Within r2SCAN, HfIr4Zn2Ga in P4/mmm, #123 is found to have a mean interband ε2 from 800 to 2500 nm of 18.